At the r2SCAN+rVV10 level, orthorhombic FH6NO2 in Pnma, No. 62 shows a unit cell volume (Z = 4) of 301.6 Å³.
According to DFT-r2SCAN, orthorhombic NpSSe in Cmcm, No. 63 has a unit cell volume of 289.0 Å³ and a number of formula units Z of 4.